First-principles data

Q: What does r2SCAN shifted to the HSE06 gap give for monoclinic Ag2CuZnF6 in #14?
A: The RI (long-wavelength limit) is 1.66, the high-frequency dielectric constant is 2.75, the n(589 nm) is 1.68, the long-wavelength birefringence is 0.043, the birefringence Δn at 589 nm is 0.051 and the reciprocal dispersive power is 36.